First-principles data

Compound & Space group & Functional & Result \\
\hline
Ca2MgP2 & Cmc21, no. 36 & r²SCAN & unit-cell volume 471.2 Å³; number of formula units Z 4 \\
LiAg2SbCl6 & R3, no. 146 & PET-MAD-S 1.6 (machine-learned potential) & unit-cell volume (hexagonal axes, Z = 3) 719.3 Å³ \\
SrRh2Zn2 & I4/mmm, no. 139 & r²SCAN & unit-cell volume (10 atoms) 189.1 Å³; volume per atom 18.91 Å³ \\
HgF & I4/mmm, no. 139 & r²SCAN+D3(BJ) & unit-cell volume (8 atoms) 144.3 Å³ \\
Ti3Ni3BeSi2 & P-62m, no. 189 & r²SCAN & unit-cell volume (9 atoms) 112.2 Å³ \\
LiAu2 & Fd-3m & HSE & unit-cell volume (Z = 8) 465.0 Å³; volume per atom 19.37 Å³ \\
Pb4SSe3 & R3m, no. 160 & DFT-LDA & unit-cell volume (hexagonal axes) 821.6 Å³; number of formula units Z 3 \\
MgTiIrZn & F-43m & r²SCAN & unit-cell volume (16 atoms) 241.6 Å³ \\
HfMoCN & R3m, no. 160 & GGA-PBE & unit-cell volume (hexagonal axes, Z = 3) 134.6 Å³ \\
WMn2B2 & Pmc21 & r²SCAN & unit-cell volume 98.70 Å³; number of formula units Z 2 \\
PbInNbS2 & R3m, no. 160 & r²SCAN & unit-cell volume (hexagonal axes, 15 atoms) 346.1 Å³ \\
SrPbSn2O6 & Imm2 & GGA-PBEsol & unit-cell volume (20 atoms) 267.4 Å³ \\
Ni2AuZn3 & P4/mmm, no. 123 & HSE & unit-cell volume 79.49 Å³; number of atoms in the cell 6 \\
Ba3PN & Pnma & r²SCAN+rVV10 & unit-cell volume (Z = 4) 573.8 Å³ \\
Ra3CdO4 & R-3c, no. 167 & r²SCAN & unit-cell volume (hexagonal axes) 1019 Å³; number of formula units Z 6 \\
CdCo2P2 & I4/mmm, no. 139 & vdW-DF3-opt2 & unit-cell volume (10 atoms) 132.9 Å³ \\
Si & - & GGA-PBE & unit-cell volume (8 atoms) 164.1 Å³ \\
WRuIrRh & F222, no. 22 & r²SCAN & unit-cell volume (16 atoms) 227.4 Å³; volume per atom 14.21 Å³ \\
PbBPO5 & P3121, no. 152 & GGA-PBEsol & unit-cell volume (24 atoms) 285.0 Å³; volume per atom 11.87 Å³ \\
CsNaBi3 & Fmmm, no. 69 & r²SCAN & unit-cell volume 1718 Å³; number of atoms in the cell 40 \\
Ca(N3)2 & Fddd, no. 70 & r²SCAN+rVV10 & unit-cell volume (56 atoms) 721.3 Å³ \\
In3AlNP3 & Amm2, no. 38 & GGA-PBE & unit-cell volume (16 atoms) 354.8 Å³ \\
Co2Si & Pnma, no. 62 & GGA-PBEsol & unit-cell volume (12 atoms) 123.1 Å³; volume per atom 10.26 Å³ \\
YPt2Al3 & P6/mmm, no. 191 & GGA-PBE & unit-cell volume (Z = 1) 106.4 Å³ \\